| crystal | symmetry | system | theory | remark | energy of substitution [eV] |
|---|---|---|---|---|---|
| Mg4IrRh3 | R-3m | Al substituting for Mg (next to 3 Ir and 5 Rh), 1 in 16 | r²SCAN+rVV10 | doubtful: it includes the strain energy of another functional's geometry | -1.82 |